DFT results

According to OFR2, chalcopyrite AgGaTe2 has a unit-cell volume (Z = 4) of 477.9 Å³.

At the SevenNet-0+D3(BJ) (machine-learned potential) level, orthorhombic Sr2ZrPbO6 in Pmm2 shows a unit-cell volume of 150.8 Å³ and a number of formula units Z of 1.